Simulation summary

Formula, Space group, Functional, Remark, Result
PbPo, Fm-3m, r2SCAN+rVV10, -, conventional cell volume (8 atoms) 289.8 Å³; volume per atom 36.22 Å³
tetragonal Cl₂CuF₂Ga, P4mm, PBE+D3(BJ), doubtful, conventional cell volume (Z = 1) 117.3 Å³